r²SCAN+rVV10 predicts that B2SO6 [C2/m] has a volume of the conventional unit cell (Z = 8) of 966.2 Å³.
PBE+D3(BJ) gives MoVS₃Te [P3m1, No. 156] a volume of the conventional unit cell of 109.5 Å³ and a number of formula units Z of 1.
PET-OMat-S (machine-learned potential) predicts that Y₂Au₃Si [R3̄m, No. 166] has a volume of the conventional unit cell (hexagonal axes) of 366.2 Å³ and a number of formula units Z of 3.
rev-vdW-DF2 gives GeSi₃C₃Sn [P3m1, No. 156] a volume of the conventional unit cell (Z = 2) of 227.8 Å³.
MS2 gives tetragonal iron(II) telluride [P4/nmm, No. 129] a volume of the conventional unit cell of 90.16 Å³, a number of atoms in the cell of 4 and a volume per atom of 22.54 Å³.
PBEsol gives AgAlS2 [P3m1] a volume of the conventional unit cell of 71.47 Å³ and a number of atoms in the cell of 4.
PBEsol predicts that CoAl₃ [P4/mmm, No. 123] has a volume of the conventional unit cell (Z = 1) of 55.75 Å³.
r²SCAN predicts that Ba₆RhAu₂ [Pnnm, No. 58] has a volume of the conventional unit cell (Z = 2) of 842.6 Å³.
SevenNet-0 (machine-learned potential) predicts that BaIrAgIn2 [I4mm] (remark: doubtful: it relaxed to a cell whose proportions differ from the given one's by over 8%) has a volume of the conventional unit cell (Z = 2) of 269.6 Å³.
optB88-vdW predicts that ordered Ba₀.₅Sr₀.₅Hf₀.₅Zr₀.₅O₃ [Pmmm, No. 47] has a volume of the conventional unit cell of 145.9 Å³ and a number of atoms in the cell of 10.
PBE predicts that SrW₂P₂ [P6̄m2, No. 187] has a volume of the conventional unit cell (Z = 3) of 353.2 Å³.
PBEsol gives ordered PbHf₀.₅Ti₀.₅O₃ [R3m, No. 160] a volume of the conventional unit cell (hexagonal axes, 30 atoms) of 394.8 Å³.
PBE gives TiNbCSi [R3m, No. 160] a volume of the conventional unit cell (hexagonal axes, 12 atoms) of 164.8 Å³ and a volume per atom of 13.73 Å³.
HSE06 gives SrCu4Sb2 [R-3m] a volume of the conventional unit cell (hexagonal axes, 21 atoms) of 416.8 Å³.
r²SCAN gives GdIrB₄ [Cmmm, No. 65] a volume of the conventional unit cell (24 atoms) of 249.6 Å³.
r²SCAN gives Mn₁₄FeAl [Amm2, No. 38] (remark: doubtful) a volume of the conventional unit cell (Z = 2) of 473.4 Å³ and a volume per atom of 14.79 Å³.
HSE06 predicts that Cu₂ZnSnTe₃Se [P1, No. 1] has a volume of the conventional unit cell (Z = 1) of 220.5 Å³.
r²SCAN+D3(BJ) gives AsSeCl [C2/m, No. 12] a volume of the conventional unit cell of 295.2 Å³ and a number of formula units Z of 4.
r²SCAN gives CaIr₂GaSi [P4/nmm, No. 129] a volume of the conventional unit cell (10 atoms) of 172.3 Å³.
rMS-RPBEl gives PtAl [Pnma, No. 62] a volume of the conventional unit cell of 121.3 Å³ and a number of atoms in the cell of 8.
r²SCAN gives Ba₃B₂Sn₃O₁₂ [P6̄2m, No. 189] a volume of the conventional unit cell of 277.4 Å³ and a number of formula units Z of 1.
r²SCAN gives MoRh₂Cu [Cmcm, No. 63] a volume of the conventional unit cell (16 atoms) of 217.6 Å³.
AM05 gives Pb₃SnSTe₃ [R3m, No. 160] a volume of the conventional unit cell (hexagonal axes, 24 atoms) of 742.8 Å³ and a volume per atom of 30.95 Å³.
r²SCAN+U predicts that Li9V5Si2O16 [P-1] has a volume of the conventional unit cell (32 atoms) of 272.0 Å³ and a volume per atom of 8.500 Å³.
MACE-MPA-0 (machine-learned potential) gives YPd₆Zn [P4/mmm, No. 123] a volume of the conventional unit cell of 133.2 Å³ and a number of formula units Z of 1.
r²SCAN gives NaScTi₂O₆ [R3, No. 146] a volume of the conventional unit cell (hexagonal axes) of 333.3 Å³ and a number of formula units Z of 3.
r²SCAN predicts that Mg₆Te₅S [Pm, No. 6] has a volume of the conventional unit cell of 380.1 Å³, a number of atoms in the cell of 12 and a volume per atom of 31.67 Å³.
PET-OMat-S (machine-learned potential) gives SrIrIn₂Ga₂ [Pmma, No. 51] a volume of the conventional unit cell (12 atoms) of 267.7 Å³.
PBE+D3(BJ) gives AuIn2Bi2 [I4mm] a volume of the conventional unit cell (Z = 2) of 258.6 Å³.
r²SCAN gives InZr₄S₈ [R3̄m, No. 166] a volume of the conventional unit cell (hexagonal axes, 39 atoms) of 1040 Å³ and a volume per atom of 26.67 Å³.
r²SCAN predicts that Cu₃Sb (tricopper antimonide) [Fm3̄m, No. 225] has a volume of the conventional unit cell (Z = 4) of 234.9 Å³ and a volume per atom of 14.68 Å³.
PBEsol predicts that CoMn [Pm3̄m, No. 221] has a volume of the conventional unit cell (2 atoms) of 22.18 Å³.